Computed values

Compound	Space group	Functional	Remark	Heat of formation [eV per atom]	experimental value
C14H12O6S3	No. 15	r2SCAN+rVV10	-	-0.29	-
Ba2 In1 Se5 Sm1	No. 36	LAK	-	-1.88	-
Ga1 Ge1 Mn2	No. 139	r2SCAN	-	-0.13	-
Be1 Te1	No. 216	HSE06+D3	-	-0.45	-
Ba2CoF6	P-1	r2SCAN+U	-	-3.59	-
Ag2 K1 S4 Sb1	No. 121	LAK	-	-0.57	-
Li2CdGeO4	Pmn21	r2SCAN	-	-1.94	-
Ge2 Nb2 O7	No. 12	MACE-MPA-0 (machine-learned potential)	-	-2.15	-
SrCaBi3	C2/c	r2SCAN	-	-0.77	-
Nb2 Si6 Ti1	No. 21	optB86b-vdW	doubtful: it includes the strain energy of another functional's geometry	-0.56	-
C69 N4	No. 146	r2SCAN+rVV10	-	0.05	-
ScCuGa5	P4/mmm	r2SCAN	-	-0.30	-
PdPtGe2S4Se2	Cm	LDA	doubtful: it includes the strain energy of another functional's geometry	-0.38	-
Mg3B2N4	C222	HSE06	-	-0.93	-
Sb2 Se5 Sn2	No. 164	r2SCAN	-	-0.33	Sb2 Se5 Sn2 (phase not stated): formation enthalpy = -338.6 kJ/mol, or -0.3899 eV/atom (298 K, EMF)
As1 B4 In1 Sb4	No. 160	PET-OMat-S (machine-learned potential)	-	0.34	-
β-Al2TiO5	No. 63	r2SCAN+rVV10	-	-3.34	formation enthalpy = -2625.5 kJ/mol (298 K)
H4 Lu4 S2 Se1 Te1	No. 12	SCAN	doubtful: it includes the strain energy of another functional's geometry	-1.45	-
C2 Ge2 Mn3 Mo1	No. 156	r2SCAN+rVV10	-	-0.11	-
Ac2 I1 Ni2	No. 187	r2SCAN+rVV10	-	-0.74	-
Bi2S2Se	R-3m	LDA	-	-0.45	-
KPuH2Br8	P-1	r2SCAN+rVV10	-	-1.04	-
La1 Se6 Sr2 Ta1	No. 148	optB86b-vdW	doubtful: it includes the strain energy of another functional's geometry	-1.49	-
Co1 Ge2 Pd1 Sr1	No. 119	r2SCAN	-	-0.53	-